First-principles data

Q: What does PET-OMAD-S (machine-learned potential) give for ZrNbGa (I4/mmm)?
A: The cell volume (12 atoms) is 222.1 Å³.

Task: estimate the rVV10 result for the yttrium boride YB₄ (P4/mbm, no. 127).
Answer: unit-cell volume (20 atoms) 204.0 Å³ and volume per atom 10.20 Å³

Q: What does MS2 give for the gallium nitride GaN (P6₃/mmc, no. 194)?
A: The unit cell volume is 38.30 Å³ and the number of atoms in the cell is 4.

Task: estimate the MACE-MPA-0+D3(BJ) (machine-learned potential) result for the titanium sulfide TiS₃ (Cmcm, no. 63).
Answer: unit-cell volume (Z = 4) 290.5 Å³

Q: What does r2SCAN+rVV10 give for LaYBiTe (R3m)?
A: The cell volume V (hexagonal axes) is 389.8 Å³, the number of atoms in the cell is 12 and the volume per atom is 32.48 Å³.

Task: estimate the PET-MAD-S 1.6 (machine-learned potential) result for the hafnium molybdenum nitride HfMo₂N₃ (Cm, no. 8).
Answer: unit cell volume (24 atoms) 257.4 Å³

Task: estimate the r2SCAN+rVV10 result for imiterite Ag₂HgS₂.
Answer: unit-cell volume 202.4 Å³, number of atoms in the cell 10 and volume per atom 20.24 Å³

Task: estimate the PBE+D3(BJ) result for VAsO₅ (Pmn2₁, no. 31).
Answer: cell volume V (Z = 2) 184.0 Å³

Task: estimate the GFN1-xTB (tight binding) result for rocksalt InN (Fm-3m, no. 225).
Answer: unit cell volume 114.8 Å³, number of atoms in the cell 8 and volume per atom 14.34 Å³

Task: estimate the GGA-PBEsol result for PNS (P3₂, no. 145).
Answer: unit cell volume (9 atoms) 145.3 Å³

Task: estimate the MACE-MPA-0 (machine-learned potential) result for the lanthanum yttrium niobium oxide LaYNb₂O₈ (C2, no. 5).
Answer: cell volume V (Z = 2) 326.0 Å³ and volume per atom 13.58 Å³

Q: What does GGA-PBEsol give for Ga2AlP2Sb (Fmmm)?
A: The cell volume V (Z = 4) is 450.7 Å³.